DFT results

- Np in Im-3m, no. 229: LDA (VWN) (remark: doubtful: it includes the strain energy of another functional's geometry) energy per atom referenced to the Pnma structure 455.5 meV per atom